formula & symmetry & functional & remark & magnetic moment [μB per atom] \\
\hline
K1 N1 O5 Ti3 & Cmcm, #63 & r²SCAN+rVV10 & - & 0.00 \\
Na$_2$EuO$_2$ & P$\bar{3}$m1 & DFT-r2SCAN & the magnetic order is undecided & 1.39 \\
LaC & I4/mmm & DFT-r2SCAN & - & 0.48 \\
PSeS & Fdd2 & DFT-r2SCAN & - & 0.00 \\
Rb$_2$Pt$_3$Se$_4$ & R$\bar{3}$m & HSEsol & - & 0.00 \\
AcBiF$_6$ & Pm$\bar{3}$ & DFT-r2SCAN & - & 0.00 \\
Lu$_3$RuH$_8$ & Pm$\bar{3}$m & DFT-PBE & - & 0.00 \\
CsNa$_2$Ag$_3$P$_2$ & R$\bar{3}$m & DFT-r2SCAN & - & 0.00 \\